| Compound | Symmetry | Method | Remark | Result |
|---|---|---|---|---|
| orthorhombic Ga3P2As | C222 | DFT-HSE06 | - | unit-cell volume 509.0 Å³; number of formula units Z 4; volume per atom 21.21 Å³ |
| TiNb4AlC2 | P-6m2 | DFT-HSE06 | - | conventional cell volume (8 atoms) 117.4 Å³ |
| brookite TiO2 | Pbca | DFT-PBE | - | unit cell volume 264.1 Å³; number of formula units Z 8 |
| orthorhombic tantalum nickel sulfide (Ta2Ni3S8) | Pbam | DFT-r2SCAN | - | volume of the unit cell 491.7 Å³; number of atoms in the cell 26 |
| Pt4CoNi3Ga4 | P-1 | PET-OMat-S (machine-learned potential) | - | unit-cell volume (12 atoms) 163.8 Å³ |
| monoclinic Co2SbAsS2 | P21 | DFT-PBEsol | - | cell volume V (Z = 2) 179.3 Å³ |
| orthorhombic intermetallic YMgCo2 | Pmma | DFT-r2SCAN | - | cell volume V 146.7 Å³; number of atoms in the cell 8 |
| trigonal GaBaSiH | P3m1 | DFT-r2SCAN | - | unit cell volume (Z = 1) 83.04 Å³ |
| cubic intermetallic HfV4W | F-43m | DFT-r2SCAN | - | cell volume V (Z = 4) 359.9 Å³ |
| orthorhombic intermetallic PdCu3Au2 | Cmmm | DFT-r2SCAN | - | cell volume V 337.2 Å³; number of formula units Z 4 |
| Na2BaSrSb2 | P-4m2 | DFT-HSE06 | - | cell volume V 235.1 Å³; number of atoms in the cell 6 |
| MnSiAl2 | I4/mmm | DFT-HSE06 | doubtful | cell volume V 119.5 Å³; number of formula units Z 2; volume per atom 14.94 Å³ |